Computed values

Compound & Method & Remark & Result \\
\hline
amorphous Hf85Ta9Si6 oxide & r²SCAN+rVV10 & a learned potential made the glass; this method failed its lab check; its conductivities tend to be low & Allen–Feldman thermal conductivity κ$_{AF}$ at T = 100 K 0.408 W m-1 K-1; Allen–Feldman thermal conductivity κ$_{AF}$ at T = 150 K 0.566 W m-1 K-1; Allen–Feldman thermal conductivity κ$_{AF}$ at T = 200 K 0.689 W m-1 K-1; Allen–Feldman thermal conductivity κ$_{AF}$ at T = 250 K 0.779 W m-1 K-1; Allen–Feldman thermal conductivity κ$_{AF}$ at T = 400 K 0.927 W m-1 K-1; Allen–Feldman thermal conductivity κ$_{AF}$ at T = 500 K 0.974 W m-1 K-1 \\
Zr$_{0.54}$Hf$_{0.27}$Ti$_{0.19}$O$_{2}$ glass & r²SCAN+rVV10 & a learned potential made the glass; this method failed its lab check; its conductivities tend to be low & Allen–Feldman thermal conductivity κ$_{AF}$ at T = 600 K 1.14 W m-1 K-1 \\
Ge$_{0.23}$Te$_{0.44}$Se$_{0.33}$ glass & r²SCAN+rVV10 & a learned potential made the glass; this method failed its lab check; its conductivities tend to be low & Allen–Feldman thermal conductivity κ$_{AF}$ at T = 100 K 0.117 W m-1 K-1; Allen–Feldman thermal conductivity κ$_{AF}$ at T = 150 K 0.122 W m-1 K-1; Allen–Feldman thermal conductivity κ$_{AF}$ at T = 200 K 0.124 W m-1 K-1; Allen–Feldman thermal conductivity κ$_{AF}$ at T = 250 K 0.125 W m-1 K-1; Allen–Feldman thermal conductivity κ$_{AF}$ at T = 400 K 0.126 W m-1 K-1; Allen–Feldman thermal conductivity κ$_{AF}$ at T = 500 K 0.126 W m-1 K-1 \\
amorphous Sb47Se53 & r²SCAN+rVV10 & a learned potential made the glass; this method failed its lab check; its conductivities tend to be low & Allen–Feldman thermal conductivity κ$_{AF}$ at T = 100 K 0.158 W m-1 K-1; Allen–Feldman thermal conductivity κ$_{AF}$ at T = 150 K 0.169 W m-1 K-1; Allen–Feldman thermal conductivity κ$_{AF}$ at T = 200 K 0.173 W m-1 K-1; Allen–Feldman thermal conductivity κ$_{AF}$ at T = 250 K 0.175 W m-1 K-1; Allen–Feldman thermal conductivity κ$_{AF}$ at T = 400 K 0.177 W m-1 K-1; Allen–Feldman thermal conductivity κ$_{AF}$ at T = 500 K 0.178 W m-1 K-1 \\
Ga–Zn–O glass (28.6 at.% Ga, 14.3 at.% Zn and 57.1 at.% O) & r²SCAN+rVV10 & a learned potential made the glass; this method failed its lab check; its conductivities tend to be low & Allen–Feldman thermal conductivity κ$_{AF}$ at T = 600 K 0.931 W m-1 K-1 \\
amorphous Nb40Hf30La20Ti10 oxide & r²SCAN+rVV10 & a learned potential made the glass; this method failed its lab check; its conductivities tend to be low & Allen–Feldman thermal conductivity κ$_{AF}$ at T = 600 K 0.901 W m-1 K-1 \\
SiMgO$_{x}$N$_{y}$ glass (Si:Mg = 90:10, O:N = 84:16) & r²SCAN+rVV10 & a learned potential made the glass; this method failed its lab check; its conductivities tend to be low & Allen–Feldman thermal conductivity κ$_{AF}$ at T = 600 K 1.28 W m-1 K-1 \\
B$_{0.2}$C$_{0.63}$N$_{0.17}$ glass (2.877 g/cc) & r²SCAN+rVV10 & a learned potential made the glass; this method failed its lab check; its conductivities tend to be low & Allen–Feldman thermal conductivity κ$_{AF}$ at T = 600 K 3.01 W m-1 K-1 \\